BaSrPb (space group F-43m) was studied in DFT (r2SCAN), where its conventional cell volume equals 569.4 Å³ and its number of formula units Z equals 4.
Within r2SCAN+SOC, Pd2InCu3 (space group P4/mmm) is found to have a unit cell volume of 85.36 Å³ and a number of atoms in the cell of 6.